Computed values

## Al<sub>2</sub>Be<sub>3</sub>C<sub>3</sub> (P3m1, no. 156)
r2SCAN results
cell volume V: 70.80 Å³
number of formula units Z: 1
volume per atom: 8.850 Å³

## Al<sub>15</sub>Ca<sub>4</sub>Ho (R-3m, no. 166)
PBEsol results
cell volume V (hexagonal axes, Z = 3): 1148 Å³

## Rb2Ag2HfSe4 (C222)
PBEsol results
cell volume V (Z = 2): 520.1 Å³

## Ca<sub>7</sub>F<sub>16</sub>Y (Fm-3m, no. 225)
PBE0 results
cell volume V: 1318 Å³
number of formula units Z: 4
volume per atom: 13.73 Å³

## BaCl<sub>3</sub>Li (Pm-3m, no. 221)
r²SCAN+rVV10 results
cell volume V: 112.6 Å³
number of atoms in the cell: 5

## orthorhombic AlGa3Sb2Bi2 (Fmm2)
MS0 results
cell volume V: 976.9 Å³
number of formula units Z: 4

## CdCu<sub>2</sub>HfSe<sub>4</sub> (Aem2, no. 39)
SevenNet-0 (machine-learned potential) results
cell volume V: 813.7 Å³
number of atoms in the cell: 32

## Mg2Rh3In5 (C2/c)
r2SCAN results
cell volume V (40 atoms): 786.8 Å³